Formula  Symmetry  Functional  Electronic specific heat coefficient [mJ/(mol K²)]
tetragonal Al5Co  I4/mcm  PBEsol+DMFT  4.356